First-principles data

compound & space group & method & average electron effective mass [m_e] \\
\hline
Sc$_{6}$InN$_{7}$ & R$\bar{3}$, #148 & r²SCAN & 0.39 \\
olivine LiMgPO$_{4}$ & - & r²SCAN & 0.52 \\
Ba$_{2}$PaAmO$_{6}$ & R$\bar{3}$m, #166 & r²SCAN & 11.00 \\
Pb4MnS5 & I4 & r2SCAN+rVV10 & 0.29 \\